DFT results

Q: What does r2SCAN give for a (001)-oriented Sc3Mn4Fe14In4Sn14 surface in Cmmm, orthorhombic (slab: large)?
A: The adsorption energy of F by r2SCAN is -0.80 eV.